Simulation summary

Hf2GaN (R3m) / r²SCAN / unit cell volume (hexagonal axes): 185.2 Å³ / number of atoms in the cell: 12 / volume per atom: 15.43 Å³
CuAuIn4 (P4/mmm, #123) / LDA / unit cell volume: 126.1 Å³ / number of formula units Z: 1